compound, space group, theory, result
Ba2LaTaO6, C2/m, DFT (PBEsol), unit cell volume (20 atoms) 316.9 Å³
GaB2As2Sb, P3m1, PET-MAD-S 1.6 (machine-learned potential), unit-cell volume 108.4 Å³; number of formula units Z 1; volume per atom 18.07 Å³
CdMoS2, P-6m2, r2SCAN meta-GGA, unit-cell volume 78.92 Å³; number of formula units Z 1
GeSn3S5Se3, Pm, PBE+D3(BJ), unit-cell volume 273.0 Å³; number of atoms in the cell 12